[r2SCAN+rVV10] cubic Ir₄InBi₁₂ [#204]: elastic stiffness constant C11 = 173 GPa, elastic stiffness constant C12 = 46.9 GPa, elastic stiffness constant C44 = 34.0 GPa
[r²SCAN] monoclinic Ta₃Al₂Si₄ [#5]: elastic stiffness constant C44 = 112 GPa, elastic stiffness constant C55 = 100 GPa, elastic stiffness constant C66 = 149 GPa, elastic stiffness constant C15 = -3.8 GPa, elastic stiffness constant C25 = -2.4 GPa, elastic stiffness constant C35 = 5.0 GPa
[r²SCAN] tetragonal Rh₆In₂C [#123]: elastic stiffness constant C11 = 339 GPa, elastic stiffness constant C12 = 135 GPa, elastic stiffness constant C13 = 187 GPa, elastic stiffness constant C33 = 257 GPa, elastic stiffness constant C44 = 108 GPa, elastic stiffness constant C66 = 78.1 GPa
[r²SCAN] monoclinic Mn₂As [#6]: elastic stiffness constant C11 = 143 GPa, elastic stiffness constant C12 = 47.8 GPa, elastic stiffness constant C13 = 47.5 GPa, elastic stiffness constant C22 = 132 GPa, elastic stiffness constant C23 = 38.7 GPa, elastic stiffness constant C33 = 134 GPa
[r²SCAN] triclinic Ta₈Nb₃W₂ [#2]: elastic stiffness constant C44 = 64.2 GPa, elastic stiffness constant C55 = 62.8 GPa, elastic stiffness constant C66 = 65.4 GPa, elastic stiffness constant C14 = -5.9 GPa, elastic stiffness constant C15 = 3.2 GPa, elastic stiffness constant C16 = -2.5 GPa
[r²SCAN] Hf2Pt [Fd-3m]: elastic stiffness constant C11 = 265 GPa, elastic stiffness constant C12 = 109 GPa, elastic stiffness constant C44 = 69.7 GPa
[r2SCAN+rVV10] monoclinic Y₆Se₅ [#12]: elastic stiffness constant C44 = 47.2 GPa, elastic stiffness constant C55 = 55.3 GPa, elastic stiffness constant C66 = 34.8 GPa, elastic stiffness constant C15 = -22.8 GPa, elastic stiffness constant C25 = 20.2 GPa, elastic stiffness constant C35 = -0.6 GPa
[r²SCAN] tetragonal ScZrIn₆ [#123]: elastic stiffness constant C11 = 109 GPa, elastic stiffness constant C12 = 55.1 GPa, elastic stiffness constant C13 = 55.2 GPa, elastic stiffness constant C33 = 107 GPa, elastic stiffness constant C44 = 18.8 GPa, elastic stiffness constant C66 = 20.1 GPa
[r²SCAN] orthorhombic InSnF₅ [#71]: elastic stiffness constant C44 = 2.2 GPa, elastic stiffness constant C55 = 5.8 GPa, elastic stiffness constant C66 = 21.6 GPa
[r²SCAN] Ti2VAl3 [Cmmm]: elastic stiffness constant C11 = 157 GPa, elastic stiffness constant C12 = 103 GPa, elastic stiffness constant C13 = 72.6 GPa, elastic stiffness constant C22 = 156 GPa, elastic stiffness constant C23 = 79.4 GPa, elastic stiffness constant C33 = 197 GPa
[r²SCAN] monoclinic CaBiO₃ [#15]: elastic stiffness constant C11 = 208 GPa, elastic stiffness constant C12 = 80.9 GPa, elastic stiffness constant C13 = 94.0 GPa, elastic stiffness constant C22 = 193 GPa, elastic stiffness constant C23 = 92.1 GPa, elastic stiffness constant C33 = 157 GPa
[r2SCAN+U] cubic DyCu₃Mn₄O₁₂ [#204]: elastic stiffness constant C11 = 359 GPa, elastic stiffness constant C12 = 153 GPa, elastic stiffness constant C44 = 113 GPa
[r2SCAN+U] Mg14CoVO16 [Pmmm]: elastic stiffness constant C11 = 318 GPa, elastic stiffness constant C12 = 94.8 GPa, elastic stiffness constant C13 = 95.7 GPa, elastic stiffness constant C22 = 316 GPa, elastic stiffness constant C23 = 98.7 GPa, elastic stiffness constant C33 = 314 GPa
[r2SCAN+rVV10] Bi4MnSe7 [C2/m]: elastic stiffness constant C44 = 11.4 GPa, elastic stiffness constant C55 = 21.9 GPa, elastic stiffness constant C66 = 36.3 GPa, elastic stiffness constant C15 = -0.8 GPa, elastic stiffness constant C25 = 1.2 GPa, elastic stiffness constant C35 = 2.1 GPa
[r²SCAN] monoclinic CeCuS₂ [#14]: elastic stiffness constant C11 = 102 GPa, elastic stiffness constant C12 = 55.0 GPa, elastic stiffness constant C13 = 47.7 GPa, elastic stiffness constant C22 = 150 GPa, elastic stiffness constant C23 = 45.0 GPa, elastic stiffness constant C33 = 123 GPa
[r2SCAN+U] CaCr3O(PO4)3 [P21/m]: elastic stiffness constant C46 = 0.8 GPa
[r2SCAN+rVV10] orthorhombic Ba₃SnO [#74]: elastic stiffness constant C44 = 28.5 GPa, elastic stiffness constant C55 = 24.4 GPa, elastic stiffness constant C66 = 26.9 GPa
[r²SCAN] W2Zn9Ga3 [P-3m1]: elastic stiffness constant C11 = 208 GPa, elastic stiffness constant C12 = 84.4 GPa, elastic stiffness constant C13 = 66.2 GPa, elastic stiffness constant C33 = 238 GPa, elastic stiffness constant C44 = 52.3 GPa, elastic stiffness constant C14 = 2.9 GPa
[r²SCAN] Ta4Nb5Ru [P4/mmm]: elastic stiffness constant C11 = 282 GPa, elastic stiffness constant C12 = 175 GPa, elastic stiffness constant C13 = 153 GPa, elastic stiffness constant C33 = 281 GPa, elastic stiffness constant C44 = 52.1 GPa, elastic stiffness constant C66 = 55.3 GPa
[r²SCAN] Ca2MoNi3P4 [P-4m2]: elastic stiffness constant C11 = 205 GPa, elastic stiffness constant C12 = 89.5 GPa, elastic stiffness constant C13 = 88.1 GPa, elastic stiffness constant C33 = 212 GPa, elastic stiffness constant C44 = 71.2 GPa, elastic stiffness constant C66 = 66.1 GPa
[r²SCAN] Ca7Ga3N2 [Cmmm]: elastic stiffness constant C44 = 36.4 GPa, elastic stiffness constant C55 = 43.3 GPa, elastic stiffness constant C66 = 39.2 GPa
[r²SCAN] Ca2Ga3Ge [Pmm2]: elastic stiffness constant C11 = 152 GPa, elastic stiffness constant C12 = 11.8 GPa, elastic stiffness constant C13 = 44.0 GPa, elastic stiffness constant C22 = 87.0 GPa, elastic stiffness constant C23 = 10.8 GPa, elastic stiffness constant C33 = 161 GPa
[r²SCAN] Au14ZnSn [P4/mmm]: elastic stiffness constant C11 = 165 GPa, elastic stiffness constant C12 = 129 GPa, elastic stiffness constant C13 = 135 GPa, elastic stiffness constant C33 = 155 GPa, elastic stiffness constant C44 = 16.6 GPa, elastic stiffness constant C66 = 6.0 GPa
[r²SCAN] CdZnO2 [Cm]: elastic stiffness constant C11 = 208 GPa, elastic stiffness constant C12 = 85.9 GPa, elastic stiffness constant C13 = 127 GPa, elastic stiffness constant C22 = 202 GPa, elastic stiffness constant C23 = 94.5 GPa, elastic stiffness constant C33 = 196 GPa
[r2SCAN+rVV10] orthorhombic BaLaAuSeS₂ [#63] (remark: elastically unstable): elastic stiffness constant C44 = -11.6 GPa, elastic stiffness constant C55 = 25.2 GPa, elastic stiffness constant C66 = 38.5 GPa
[r²SCAN] tetragonal CaPtAgGa₂ [#129]: elastic stiffness constant C11 = 98.5 GPa, elastic stiffness constant C12 = 74.8 GPa, elastic stiffness constant C13 = 83.1 GPa, elastic stiffness constant C33 = 130 GPa, elastic stiffness constant C44 = 30.2 GPa, elastic stiffness constant C66 = 23.4 GPa
[r²SCAN] orthorhombic SrRhGe₂ [#63]: elastic stiffness constant C11 = 126 GPa, elastic stiffness constant C12 = 52.4 GPa, elastic stiffness constant C13 = 54.6 GPa, elastic stiffness constant C22 = 153 GPa, elastic stiffness constant C23 = 87.1 GPa, elastic stiffness constant C33 = 112 GPa
[r²SCAN] monoclinic RbBe₂F₅ [#5]: elastic stiffness constant C11 = 57.5 GPa, elastic stiffness constant C12 = 14.3 GPa, elastic stiffness constant C13 = 15.9 GPa, elastic stiffness constant C22 = 40.4 GPa, elastic stiffness constant C23 = 9.0 GPa, elastic stiffness constant C33 = 27.6 GPa
[r²SCAN] BaSrHfSnO6 [F-43m]: elastic stiffness constant C11 = 323 GPa, elastic stiffness constant C12 = 92.0 GPa, elastic stiffness constant C44 = 95.6 GPa
[r²SCAN] tetragonal SrRhIrGe₂ [#119]: elastic stiffness constant C11 = 219 GPa, elastic stiffness constant C12 = 80.1 GPa, elastic stiffness constant C13 = 56.1 GPa, elastic stiffness constant C33 = 110 GPa, elastic stiffness constant C44 = 66.6 GPa, elastic stiffness constant C66 = 93.8 GPa
[r²SCAN] tetragonal Pd₉ZnIn₂ [#123]: elastic stiffness constant C11 = 182 GPa, elastic stiffness constant C12 = 152 GPa, elastic stiffness constant C13 = 158 GPa, elastic stiffness constant C33 = 178 GPa, elastic stiffness constant C44 = 65.9 GPa, elastic stiffness constant C66 = 62.3 GPa
[r2SCAN+U and HSE06] CaCoTeO6 [C2]: elastic stiffness constant C46 = -14.8 GPa